Simulation summary

We ran AMSET without the carriers' screening of phonons (r²SCAN's bands fitted to HSE06's, with spin-orbit coupling) on LaGaTe2 in #11 and found that its mobility of electrons at 900 K by AMSET is 10 cm²/(V s), its peak power factor with electrons at 900 K by AMSET is 19.5 μW/(cm K²), its Seebeck coefficient with 10¹⁹ electrons per cm³ at 900 K by AMSET is -482 μV/K, its peak figure of merit with electrons at 900 K for an assumed lattice is 1.01, its mobility of electrons at 900 K by AMSET along the second-best axis is 5 cm²/(V s) and its rate at which polar phonons scatter electrons in the pure crystal at 900 K is 247.6 per ps.

We ran AMSET without the carriers' screening of phonons (r²SCAN's bands fitted to HSE06's, with spin-orbit coupling) on LaInO3 in #185 and found that its mobility of electrons at 900 K by AMSET is 9 cm²/(V s), its peak power factor with electrons at 900 K by AMSET is 2.4 μW/(cm K²), its Seebeck coefficient with 10¹⁹ electrons per cm³ at 900 K by AMSET is -311 μV/K, its peak figure of merit with electrons at 900 K for an assumed lattice is 0.18, its mobility of electrons at 900 K by AMSET along the second-best axis is 9 cm²/(V s) and its rate at which polar phonons scatter electrons in the pure crystal at 900 K is 441.3 per ps.